Computed values

hexagonal aluminum nitride (space group No. 194) was studied in PBEsol, where its relative energy vs. the wurtzite polymorph equals 267.9 meV/atom.